Computed values

## C6H10INO2 (No. 2)
r2SCAN+rVV10 results
formation energy relative to the convex hull: 184 meV/atom
E_coh: 4.40 eV atom⁻¹
density: 2.16 g cm⁻³
formation energy with SOC: -0.317 eV atom⁻¹

## DyScO2Se (No. 11)
r2SCAN results
closest Sc–O contact distance: 2.04 Å
closest Dy–O contact distance: 2.22 Å
closest Sc–Se contact distance: 2.74 Å

## SrHBr3 (No. 33)
r2SCAN+rVV10 shifted to the HSE06 gap results
na(589 nm): 1.81
refractive index along the b axis at 589 nm: 1.90
refractive index along the c axis at 589 nm: 1.86

## Sr2Mn(BO3)2 (No. 12)
r2SCAN+U results
ΔHf: -2.9 eV atom⁻¹

## Co2TiO4 (cobalt orthotitanate) (No. 74)
r2SCAN+U results
total magnetic moment per atom: 0.0 Bohr magnetons per atom

## RbAgTeCl6 (No. 149)
r2SCAN with spin–orbit coupling results
magnitude of the valence-band spin splitting: 28 meV
k-linear spin-splitting coefficient of the valence band: 0.14 eV Å
spin splitting ΔCB: 220 meV

## TaCo2Al5 (I4/mmm), at 3 GPa
HISS+SOC results
mean density of states in a window of roughly ±0.2 eV centred on EF: 0.099 states/eV per atom

## Be2CuInS4 (No. 121)
PBEsol results
static k value: 10